First-principles data

At the DFT-LDA level, Ga2AsBi (P-4m2) shows a conventional cell volume (4 atoms) of 87.32 Å³.
According to PET-OMat-S (machine-learned potential), cubic CsRbSnBr$_6$ (F-43m) has a cell volume (36 atoms) of 1389 Å³.
At the optPBE-vdW level, monoclinic Y$_6$P$_3$TeS$_2$ (C2/m) shows a volume of the unit cell of 566.5 Å³ and a number of atoms in the cell of 24.
According to SOGGA, orthorhombic TaTi$_3$C$_2$Si$_2$ (Pmm2) has a unit-cell volume (Z = 1) of 107.2 Å³.
At the GGA-PBE level, hexagonal MgIr$_3$ (P6$_3$/mmc) shows a conventional cell volume (8 atoms) of 118.6 Å³ and a volume per atom of 14.83 Å³.
At the r²SCAN level, tetragonal SrCa$_2$Cu (P4/mmm) shows a volume of the conventional unit cell of 137.0 Å³ and a number of formula units Z of 1.
According to PET-OMat-S (machine-learned potential), rhombohedral IrCu$_2$Al (R3m) has a volume of the unit cell (hexagonal axes) of 313.6 Å³, a number of formula units Z of 6 and a volume per atom of 13.07 Å³.
At the HSE12s level, tetragonal LiBiF$_4$ (I4$_1$/amd) shows a cell volume V (Z = 4) of 317.4 Å³.
According to revPBE, WC-type TaC has a unit cell volume (Z = 1) of 23.44 Å³ and a volume per atom of 11.72 Å³.
According to OFR2, tetragonal Cs$_2$IrClBr$_5$ (I4mm) has a volume of the conventional unit cell (Z = 2) of 571.2 Å³ and a volume per atom of 31.73 Å³.
According to HSE, LiLaS2 (I-4m2) has a unit cell volume of 351.4 Å³ and a number of formula units Z of 4.
At the r²SCAN level, tetragonal CaIr$_2$SiSn (I4mm) shows a unit cell volume of 190.3 Å³ and a number of atoms in the cell of 10.
According to r²SCAN, hexagonal CaInSn (P6$_3$/mmc) has a conventional cell volume (12 atoms) of 344.9 Å³ and a volume per atom of 28.74 Å³.
At the WC level, GeSi9 (I-4) shows a volume of the conventional unit cell (20 atoms) of 411.4 Å³.
At the r²SCAN level, trigonal Hf$_6$CN (P312) shows a unit cell volume of 141.3 Å³ and a number of atoms in the cell of 8.
According to r²SCAN+rVV10, tetragonal K$_2$FeScO$_4$ (I-4) has a unit cell volume of 261.8 Å³, a number of atoms in the cell of 16 and a volume per atom of 16.36 Å³.
According to PET-OMat-S (machine-learned potential), orthorhombic Al$_3$PSb$_2$ (Imm2) has a unit-cell volume of 320.2 Å³ and a number of formula units Z of 2.
At the r²SCAN+D3(BJ) level, triclinic C$_{28}$H$_{14}$F$_2$N$_4$ (P-1) shows a volume of the unit cell of 505.1 Å³ and a number of formula units Z of 1.
At the r²SCAN level, Ba2Zr11ZnAl2Bi2 (I4/mmm) shows a cell volume of 905.4 Å³ and a number of formula units Z of 2.
At the MACE-MPA-0 (machine-learned potential) level, tetragonal LaAu$_2$ZnIn (P4/nmm) (remark: doubtful: it relaxed to a cell whose proportions differ from the given one's by over 8%) shows a cell volume V of 232.3 Å³ and a number of atoms in the cell of 10.
At the r²SCAN level, rhombohedral Ba$_2$AuSi (R3m) shows a cell volume V (hexagonal axes) of 473.5 Å³ and a number of atoms in the cell of 12.
At the GGA-PBE level, cubic KIF$_6$ (Fm-3m) shows a cell volume V of 835.8 Å³ and a number of atoms in the cell of 32.
At the GGA-PBEsol level, cubic Ba2BiTaO6 (Fm-3m) shows a unit-cell volume of 629.5 Å³ and a number of formula units Z of 4.
According to DFT-LDA, tetragonal Mg$_2$YCSb (P4/mmm) has a volume of the conventional unit cell of 93.08 Å³ and a number of formula units Z of 1.